{"formula": "In1 Nd4 Os1", "sg": "F-43m", "xc": "r2SCAN", "density [g/cm³]": 8.46, "decomposition energy (negative if stable) [meV per atom]": 7, "total DOS at the Fermi energy [per eV per atom]": 0.65}
{"formula": "Nb2Cr2C3", "sg": "C2/m", "xc": "PBEsol", "density [g/cm³]": 7.21, "total DOS at the Fermi energy [per eV per atom]": 0.53}
{"formula": "Ga3 Te2", "sg": "P-3m1", "xc": "r2SCAN+rVV10", "density [g/cm³]": 5.45, "decomposition energy (negative if stable) [meV per atom]": 67, "cohesive energy E_c [eV atom⁻¹]": 3.09, "total DOS at the Fermi energy [per eV per atom]": 0.12}
{"formula": "Ag1 Nb1 O5 Ti1", "sg": "P2_1/c", "xc": "r2SCAN", "density [g/cm³]": 5.00, "decomposition energy (negative if stable) [meV per atom]": 25, "cohesive energy E_c [eV atom⁻¹]": 6.05}
{"formula": "Cu2BeGeS4", "sg": "I-42m", "xc": "r2SCAN", "density [g/cm³]": 4.08, "decomposition energy (negative if stable) [meV per atom]": 26, "cohesive energy E_c [eV atom⁻¹]": 4.00}
{"formula": "Mo1 Se1 Te1", "sg": "P-3m1", "xc": "r2SCAN+rVV10", "density [g/cm³]": 7.25, "decomposition energy (negative if stable) [meV per atom]": 29, "cohesive energy E_c [eV atom⁻¹]": 4.24}
{"formula": "Co1 Fe6", "sg": "R-3m", "xc": "r2SCAN", "density [g/cm³]": 8.10}
{"formula": "Ce1 Ir1 Si1", "sg": "I4_1md", "xc": "r2SCAN", "density [g/cm³]": 9.843, "mean nearest-neighbour distance [Å]": 2.624, "a [Å]": 4.119, "cell parameter along the c axis [Å]": 14.34, "Ir–neighbour distance averaged over the 3 closest atoms [Å]": 2.384}
{"formula": "In2 O5 Ta2", "sg": "C2/m", "xc": "r2SCAN", "density [g/cm³]": 6.24, "decomposition energy (negative if stable) [meV per atom]": 213, "cohesive energy E_c [eV atom⁻¹]": 6.07, "total DOS at the Fermi energy [per eV per atom]": 0.34}
{"formula": "Ta0.58Bi0.19Ti0.16Hf0.07O2.195 glass", "xc": "r2SCAN+rVV10", "remark": "a learned potential made the glass", "density [g/cm³]": 7.62}
{"formula": "Sb0.07Te0.43S0.5 glass", "xc": "r2SCAN+rVV10", "remark": "a learned potential made the glass", "density [g/cm³]": 4.34}
{"formula": "shcherbinaite (V2O5)", "observed": "density = 3.357 g/cm³ (rhombic, 291 K), cohesive energy = 5.6292 eV per atom (0 K)", "xc": "r2SCAN+rVV10", "density [g/cm³]": 3.50, "decomposition energy (negative if stable) [meV per atom]": 13, "cohesive energy E_c [eV atom⁻¹]": 5.94}